| Crystal | Symmetry | Case | Method | Result |
|---|---|---|---|---|
| triclinic Cs2Al2O(PO4)2 | P-1 | - | hybrid DFT (HSE06) | calculated band-gap energy 6.80 eV |
| Hf6Zn5CoN2 | R-3m | far pair | PBEsol+DMFT | maximum long-time d-shell magnetic moment in the paramagnetic phase 0.127 μB; largest instantaneous d-shell moment m_inst 1.447 μB |